Simulation summary

| Crystal | Symmetry | System | Functional | Remark | Result |
|---|---|---|---|---|---|
| Lu3Sc | #194 | - | r2SCAN | - | E_f 0.0 eV atom⁻¹ |
| RhPd2Sn2 | #36 | - | r2SCAN | - | partial DOS of Rh 4d states at EF per eV and Rh atom 0.62; partial DOS of Pd 4d states at EF per eV and Pd atom 0.24; partial DOS of Sn 5s states at EF per eV and Sn atom 0.068; partial DOS of Sn 5p states at EF per eV and Sn atom 0.37 |
| anatase TiO2 | I41/amd | vacancy of O next to interstitial H | HSE06 | the atom fills the vacancy | metastable trap level Et − Ev (2+/1+) 2.53 eV; metastable trap depth Ec − Et (2+/1+) 1.12 eV |
| B5N3As2 | #44 | constrained to the B5N3P2 lattice | HSE06 | - | average DOS within approximately ±0.2 eV of the Fermi level 0.021 states/eV per atom |
| InGaAl3P5 | #160 | - | PET-MAD-S 1.6 (machine-learned potential) | - | elastic modulus C44 38.31 GPa; Hill-averaged Poisson ratio 0.260; HV (empirical estimate) 6.563 GPa; longitudinal wave velocity of the polycrystalline aggregate 6.422 km s⁻¹; vt (polycrystal) 3.655 km s⁻¹; ΘD (elastic) 435.3 K |
| AgAsSe2 | #166 | (10-14) surface plane, terminated by AgAsSe2 over AgAsSe2 | r2SCAN | - | surface energy σ 0.2 J/m² |
| NiCu2Zn5 | #139 | - | r2SCAN | - | wavelength of the reflectance dip 630 nm; reflectivity at the dip wavelength 52 % |
| TiW2Se2S4 | #156 | - | r2SCAN+rVV10 | - | Vzz(Ti) -5.42 ×10²¹ V/m²; Ti-site field-gradient asymmetry parameter 0.00; absolute value of the nuclear quadrupole coupling constant of titanium 32.4 MHz; max. NQR freq. (Ti) 6.94 MHz |
| PdIrO4 | #109 | - | r2SCAN | - | mean Pd Bader volume 11.3 Å³; mean Ir Bader volume 11.7 Å³; mean O Bader volume 10.4 Å³ |
| Pt2Ge | P63/mmc | on the lattice of Ni2Ge | SevenNet-l3i5 (machine-learned potential) | - | lowest optical phonon frequency at Γ (imaginary shown as negative) 83.23 cm⁻¹ |
| Cd2STe | #31 | - | r2SCAN | without LO-TO splitting | highest Γ-point phonon frequency 267 cm⁻¹ |
| Sc3FeGe3 | #12 | - | r2SCAN | - | bulk elastic modulus 100 GPa |